DFT results

Compound, Symmetry, Theory, Result
CoRuAl, "F-43m, no. 216", SevenNet-0 (machine-learned potential), volume of the conventional unit cell (Z = 4) 193.5 Å³; volume per atom 16.12 Å³
ZrV2WN2, "Pmma, no. 51", MACE-MPA-0 (machine-learned potential), volume of the conventional unit cell (Z = 2) 143.5 Å³
Ti4RuZn, "P4/mmm, no. 123", MACE-MPA-0 (machine-learned potential), volume of the conventional unit cell (6 atoms) 95.23 Å³
HfPtSi, "P-62m, no. 189", BLYP, volume of the conventional unit cell (Z = 3) 155.0 Å³
Li8Te3S, "Pm-3m, no. 221", PBEsol, volume of the conventional unit cell 244.5 Å³; number of formula units Z 1
Al3Ga3NP3As2, "Pm, no. 6", r²SCAN, volume of the conventional unit cell 231.1 Å³; number of atoms in the cell 12; volume per atom 19.26 Å³
PbScTe2, "R-3m, no. 166", r²SCAN+rVV10, "volume of the conventional unit cell (hexagonal axes, 12 atoms) 366.1 Å³"
Sc3Al2N5, I4/mmm, SevenNet-0 (machine-learned potential), volume of the conventional unit cell 207.9 Å³; number of formula units Z 2; volume per atom 10.40 Å³
RhIrZn6, Pmm2, r²SCAN, volume of the conventional unit cell 108.6 Å³; number of atoms in the cell 8
SmNi2Sb2, "P4/nmm, no. 129", r²SCAN, volume of the conventional unit cell 194.9 Å³; number of atoms in the cell 10
Ba3Bi2TeO9, "P-3c1, no. 165", r²SCAN+rVV10, volume of the conventional unit cell (30 atoms) 488.7 Å³
ZrNbS4, "P-3m1, no. 164", r²SCAN+rVV10, volume of the conventional unit cell 127.2 Å³; number of atoms in the cell 6
InGa3AsPSb2, "Cm, no. 8", AM05, volume of the conventional unit cell (16 atoms) 421.1 Å³
Sc4As2PS, P2/m, r²SCAN, volume of the conventional unit cell 155.0 Å³; number of formula units Z 1
zirconium monosulfide (ZrS), "P6_3/mmc, no. 194", r²SCAN, volume of the conventional unit cell (Z = 2) 70.71 Å³
GeSi2C3, "P3m1, no. 156", LDA, volume of the conventional unit cell 128.5 Å³; number of atoms in the cell 12
GeSi2N4, P21/m, PET-MAD-S 1.6+D3(BJ) (machine-learned potential), volume of the conventional unit cell 152.8 Å³; number of atoms in the cell 14
WVSi2, "P4mm, no. 99", AM05, volume of the conventional unit cell 52.67 Å³; number of atoms in the cell 4
ZnSO4·7H2O, P212121, rVV10, volume of the conventional unit cell (Z = 4) 956.9 Å³; volume per atom 8.860 Å³
Ti3Si, "P6_3/mmc, no. 194", r²SCAN, volume of the conventional unit cell (Z = 2) 123.5 Å³; volume per atom 15.44 Å³
titanite-type CaGe2O5, "C2/c, no. 15", rigid-ion Morse (force field), volume of the conventional unit cell 378.2 Å³; number of formula units Z 4; volume per atom 11.82 Å³
Sr2CuGa3, "P-6m2, no. 187", PBEsol, volume of the conventional unit cell 143.4 Å³; number of atoms in the cell 6
C12H16N4NiO4S, "C2/c, no. 15", r²SCAN+rVV10, volume of the conventional unit cell (Z = 4) 1418 Å³; volume per atom 9.330 Å³
SrCa5O6, "C2/m, no. 12", rigid-ion Morse (force field), volume of the conventional unit cell (24 atoms) 339.4 Å³